First-principles data

compound  space group  theory  result
Pd2NiSc3  P4/mmm  r2SCAN  energy above hull 4 meV/atom; cohesive energy 4.91 eV/atom; states at Fermi level 0.59 per eV per atom; unenhanced Sommerfeld coefficient 8.40 mJ/(mol K²); density 6.57 g/cm³
Ba2Pd4Sn3Ge  P-4m2  r2SCAN  energy above hull 34 meV/atom; cohesive energy 4.12 eV/atom; states at Fermi level 0.54 per eV per atom; unenhanced Sommerfeld coefficient 12.7 mJ/(mol K²); density 7.88 g/cm³; formation energy with spin-orbit coupling -0.706 eV/atom